formula & symmetry & method & reflectance at 450 nm [%] & reflectance at 550 nm [%] & reflectance at 633 nm [%] & reflectance at 650 nm [%] \\
\hline
Ca₅Pd₂Ag₂ & #64 & r2SCAN meta-GGA & 51 & 57 & 61 & 62 \\
Sr2Au5Al3 & Ibam & r2SCAN meta-GGA & 65 & 70 & 72 & 71 \\
Y4Pd2Zn5 & P2/m & r2SCAN meta-GGA & 52 & 59 & 62 & 63 \\
Li₇Sn₂ & #65 & r2SCAN meta-GGA & 48 & 53 & 51 & 51 \\
YCBr & C2/m & r2SCAN+rVV10 & 22 & 33 & 35 & 35 \\
SrCu₄Si₂ & #140 & r2SCAN meta-GGA & 43 & 39 & 41 & 41 \\
Ti₅NiPd₄ & #123 & r2SCAN meta-GGA & 46 & 48 & 54 & 55 \\
ZrRhPdIn & #216 & r2SCAN meta-GGA & 48 & 44 & 39 & 39 \\